Calculated properties

Compound; Space group; Functional; Excited-electron lifetime at 2 eV from one-shot GW [fs]; λ_IMFP of electrons at an energy of 2 eV (G0W0) [nm]; λ_IMFP of electrons at an energy of 5 eV (G0W0) [nm]; G0W0 quasiparticle lifetime of holes 2 eV below the Fermi level [fs]; Hole λ_inel (2 eV, G₀W₀) [nm]
SrMgPt; Pnma; G₀W₀@r²SCAN; 4.5; 1.6; 0.5; 9.4; 2.3
NiPdSi₂; Pmc2₁; G₀W₀@r²SCAN; 9.2; 6.6; 1.7; 12.7; 2.8